DFT results

- monoclinic Fr2Cd2S3 [No. 12]: r²SCAN+rVV10 ΔE_hull 30 meV/atom, ρ 5.74 g/cm³, formation energy with SOC -1.059 eV/atom
- VRu2Zn [Fm-3m], at 10 GPa: GGA-PBEsol density of electronic states g(E) within roughly 0.2 eV on either side of the Fermi level 0.909 states/eV per atom, mean magnitude of the group velocity on the Fermi surface 3.268 10⁵ m/s
- monoclinic Cu2SiTe3 [No. 9]: r²SCAN+rVV10 √⟨u_a²⟩ of Cu at 298 K 0.126 angstrom, root-mean-square displacement of copper atoms along b at 298 K 0.123 angstrom, u_rms,∥c(Cu, 298 K) 0.126 angstrom, √⟨u_a²⟩ of Si at 298 K 0.097 angstrom, root-mean-square displacement of silicon atoms along b at 298 K 0.099 angstrom, u_rms,∥c(Si, 298 K) 0.101 angstrom
- cubic Be3Mn4Si3O12Te [No. 218]: r²SCAN+U shifted to the HSE06 gap direct absorption edge (α = 10 μm⁻¹) 5.16 eV, α at 589 nm (direct transitions only) 0.00 per μm, theoretical maximum power conversion efficiency of a 0.5 μm thick solar cell from direct absorption 0.0 %
- tetragonal LaRh2Si2N [No. 139]: r²SCAN Si–N nearest-neighbor distance 1.73 angstrom, Rh–Si nearest-neighbor distance 2.35 angstrom, La–N nearest-neighbor distance 2.85 angstrom
- cubic Sr3InO [No. 221]: LDA lowest zone-center optical phonon frequency (negative if imaginary) 83.63 cm⁻¹
- monoclinic LaHS2 [No. 11], -3% strain along [100], no Poisson relaxation: PET-MAD-S 1.6 (machine-learned potential) lowest zone-center optical phonon frequency (negative if imaginary) 54.74 cm⁻¹
- orthorhombic Ag5VS4F2 [No. 38]: r²SCAN electron Fröhlich coupling constant 1.00, e⁻ polaron binding energy 27 meV, electron effective mass including polaronic renormalisation 1.0 m_e, average energy of the polar longitudinal-optic modes 26 meV
- tetragonal TiTe4 [No. 124]: PBEsol+DMFT at 600 K with a fixed double counting magnetic-ion contribution to the states at the poorer edge of the DMFT gap (0 if there is no gap or a wide band sets it) 0.00 %
- monoclinic Ca3CmTi4O12 [No. 6]: r²SCAN+U DOS at the Fermi level 0.15 per eV per atom
- cubic TaMo3 [No. 225]: r²SCAN incompressibility 257 GPa
- hexagonal Y6PdBi2 [No. 189]: r²SCAN+rVV10 (remark: metallic, and in good metals electrons carry most of the heat) bulk-to-shear modulus ratio 1.75, vl 4.02 km s⁻¹, speed of sound (transverse waves) 2.29 km s⁻¹, average sound speed v_avg 2.55 km s⁻¹, Debye temperature θD 249 K, minimum phonon thermal conductivity 0.52 W/(m·K)